Simulation summary

At the HISS+SOC level, BaTlO6I in P312 (remark: doubtful) shows a hole conductivity effective mass (directional harmonic mean) of 7.352 m_e. According to r2SCAN, PdBaTe<sub>2</sub>O<sub>6</sub> in C2/c has a hole conductivity effective mass (directional harmonic mean) of 1.790 m_e. According to r2SCAN+rVV10, BiSb3S4Se2 in Cm has a hole conductivity effective mass (directional harmonic mean) of 0.814 m_e. According to r2SCAN+D3(BJ)-ATM, TaBa<sub>2</sub>RbO<sub>5</sub> in Immm (remark: doubtful) has a hole conductivity effective mass (directional harmonic mean) of 3.412 m_e. At the PBEsol+D3(BJ) level, BaK<sub>2</sub>S<sub>2</sub> in I4/mmm shows a hole conductivity effective mass (directional harmonic mean) of 6.043 m_e. According to r2SCAN, Li2Ga2SeS3 in C2 has a hole conductivity effective mass (directional harmonic mean) of 0.609 m_e, a median of the energy distribution of optical transitions of 6.784 eV and an excess enthalpy over a mechanical mixture of I-42d LiGaS<sub>2</sub> and I-42d LiGaSe<sub>2</sub> of 3.709 meV per atom. At the PBEsol level, ordered GaP<sub>0.875</sub>As<sub>0.125</sub> in Fmm2 shows a hole conductivity effective mass (directional harmonic mean) of 0.193 m_e. According to HLE16, InAuHf in F-43m has a hole conductivity effective mass (directional harmonic mean) of 0.721 m_e.